r2SCAN gives orthorhombic CuYCaSe3 in Cmcm an electron effective mass of 0.71 m_e. HISS predicts that orthorhombic Rb4I3BrF4 in Amm2 has an electron effective mass of 0.90 m_e. r2SCAN+rVV10 gives monoclinic Y2PrCs3Se6 in C2/m an electron effective mass of 0.49 m_e. r2SCAN+rVV10 predicts that tetragonal Zr6Ba2BBr17 in I4/m has an electron effective mass of 2.70 m_e. r2SCAN gives orthorhombic ScMgYS4 in Imma an electron effective mass of 0.61 m_e. GLLB-SC gives Ba5Se4Te in I4/m (remark: doubtful) an electron effective mass of 0.43 m_e. r2SCAN predicts that CaBrCl in Cmmm has an electron effective mass of 0.72 m_e. r2SCAN+rVV10 predicts that hexagonal SbPoCl in P63mc has an electron effective mass of 0.13 m_e.